At the PET-OMat-S (machine-learned potential) level, rhombohedral zirconium nitride Zr3N2 in R-3c shows a volume of the conventional unit cell (hexagonal axes, 30 atoms) of 436.3 Å³ and a volume per atom of 14.54 Å³. According to r²SCAN, orthorhombic ScTi5Ir6 intermetallic in Immm has a volume of the conventional unit cell (Z = 2) of 363.8 Å³. According to optB88-vdW, tetragonal TiCoCu2 intermetallic in P4mm has a volume of the conventional unit cell of 50.32 Å³ and a number of formula units Z of 1. At the r²SCAN level, cubic Y2PtAg intermetallic in Fm-3m shows a volume of the conventional unit cell of 355.4 Å³, a number of atoms in the cell of 16 and a volume per atom of 22.21 Å³. According to PBE, tetragonal ordered Sr0.5Ca0.5F2 in P4/mmm has a volume of the conventional unit cell of 92.02 Å³, a number of atoms in the cell of 6 and a volume per atom of 15.34 Å³. At the PET-MAD-S 1.6 (machine-learned potential) level, monoclinic Al4SiGe3P4 in Cm shows a volume of the conventional unit cell of 509.4 Å³, a number of formula units Z of 2 and a volume per atom of 21.22 Å³. According to r²SCAN, tetragonal NbPd5Al intermetallic in P4/mmm has a volume of the conventional unit cell (7 atoms) of 109.0 Å³. At the HSE06 level, orthorhombic TaZr3CN3 in Pmm2 shows a volume of the conventional unit cell of 93.59 Å³ and a number of formula units Z of 1. At the SevenNet-0 (machine-learned potential) level, tetragonal scandium arsenide Sc2As in P4/nmm shows a volume of the conventional unit cell of 122.4 Å³, a number of formula units Z of 2 and a volume per atom of 20.40 Å³. According to PBEsol, rhombohedral NaO3I in R3m has a volume of the conventional unit cell (hexagonal axes, 15 atoms) of 253.0 Å³. At the HSE06 level, monoclinic lithium barium iron nitride LiBa2Fe2N3 in C2/c shows a volume of the conventional unit cell (32 atoms) of 560.9 Å³ and a volume per atom of 17.53 Å³. According to PBEsol, monoclinic titanium molybdenum tin telluride TiMo2SnTe8 in C2/m has a volume of the conventional unit cell of 665.4 Å³, a number of formula units Z of 2 and a volume per atom of 27.72 Å³.